First-principles data

We ran DFT (LDA) on Zr4CN (P2/c) and found that its conventional cell volume is 194.2 Å³ and its number of atoms in the cell is 12.
When BiBa4Sb (I4mm) is calculated with DFT-PBE, the cell volume (12 atoms) is 544.9 Å³.
We ran DFT-r2SCAN on Zr10Pb3B14Bi (P3m1) and found that its conventional cell volume (28 atoms) is 395.1 Å³.
We ran r2SCAN+rVV10 on thallium gallium telluride (I4/mcm) and found that its unit-cell volume is 489.9 Å³ and its number of formula units Z is 4.
We ran DFT-r2SCAN on HfPt2O6 (Cmmm) and found that its unit-cell volume (36 atoms) is 413.3 Å³.
We ran MACE-MPA-0 (machine-learned potential) on GaBP2 (P-4m2) and found that its unit-cell volume (8 atoms) is 125.2 Å³ and its volume per atom is 15.65 Å³.
We ran DFT-PBEsol on In3HgBa (I-4m2) and found that its volume of the conventional unit cell is 285.5 Å³ and its number of formula units Z is 2.
When Ni2AgIO6 (R3) is calculated with DFT-PBEsol (remark: not the ground state; doubtful: the run may have ended in a false, metastable or unconverged electronic or spin state), the cell volume V (hexagonal axes) is 340.6 Å³, the number of formula units Z is 3 and the volume per atom is 11.35 Å³.
When Ti6Ge2C (P-3m1) is calculated with DFT-r2SCAN, the cell volume V (9 atoms) is 138.7 Å³ and the volume per atom is 15.41 Å³.
When SnAuPd6 (C2/m) is calculated with DFT-r2SCAN, the cell volume V (Z = 2) is 252.0 Å³.
When Ga2S3 (Imm2) is calculated with PET-MAD-S 1.6 (machine-learned potential), the unit cell volume (Z = 2) is 218.8 Å³ and the volume per atom is 21.88 Å³.
We ran DFT (LDA) on TlInN2 (Cm) and found that its unit-cell volume (16 atoms) is 259.5 Å³.
We ran DFT (LDA) on Hf2RuPd (P4/mmm) and found that its unit cell volume (4 atoms) is 66.60 Å³.
When W2Ge (P4/nmm) is calculated with DFT-r2SCAN, the unit-cell volume (Z = 4) is 185.0 Å³.
When FeTeS (Pmn2_1) is calculated with DFT-PBEsol, the conventional cell volume is 99.55 Å³, the number of formula units Z is 2 and the volume per atom is 16.59 Å³.
We ran DFT-PBEsol on AuNi7 (Fm-3m) and found that its cell volume V (Z = 4) is 361.1 Å³ and its volume per atom is 11.28 Å³.
We ran EAM (force field) on body-centered cubic nickel and found that its unit cell volume is 22.24 Å³ and its number of atoms in the cell is 2.
When C20H20Cl14Hg3N4 (P-1) is calculated with r2SCAN+rVV10, the volume of the unit cell (61 atoms) is 877.8 Å³.
When γ-V2LiO5 is calculated with DFT-PBEsol, the unit cell volume is 373.0 Å³ and the number of atoms in the cell is 32.
When Ca2LaBiO6 (R-3) is calculated with DFT-r2SCAN, the conventional cell volume (hexagonal axes, Z = 3) is 462.0 Å³.
We ran DFT-r2SCAN on Ca2Y2SiS3 (Pmmn) and found that its cell volume V (Z = 2) is 382.9 Å³.
When InAl5Rb4 (Imm2) is calculated with DFT-r2SCAN, the unit-cell volume (20 atoms) is 664.9 Å³.
When Ba2SrZn2P4 (C2/m) is calculated with LAK, the unit-cell volume (Z = 2) is 461.2 Å³.
We ran DFT-PBE on TiMnP2 (P-3m1) and found that its unit cell volume (Z = 1) is 57.70 Å³.
We ran SevenNet-l3i5 (machine-learned potential) on α-quartz silicon dioxide (P3_221) and found that its volume of the unit cell (9 atoms) is 120.8 Å³.
When YNiO3 (Pnma) is calculated with DFT-r2SCAN, the unit cell volume (20 atoms) is 209.9 Å³ and the volume per atom is 10.50 Å³.
When ScNbB4 (Immm) is calculated with DFT-r2SCAN, the volume of the unit cell (Z = 2) is 113.5 Å³ and the volume per atom is 9.460 Å³.
When tantalum arsenide (P-62m) is calculated with SCAN, the volume of the conventional unit cell (Z = 3) is 117.2 Å³.
When In3PtPd2Mg3 (P-62m) is calculated with DFT-r2SCAN, the unit-cell volume (Z = 1) is 165.2 Å³.
When PbSiP2 (I-42d) is calculated with DFT-PBEsol, the cell volume is 348.0 Å³ and the number of atoms in the cell is 16.
We ran r2SCAN-L on In4NP3 (R3m) and found that its cell volume V (hexagonal axes) is 558.3 Å³ and its number of formula units Z is 3.
When Ga3AlPSb3 (Amm2) is calculated with PET-OMat-S (machine-learned potential), the conventional cell volume is 444.6 Å³ and the number of atoms in the cell is 16.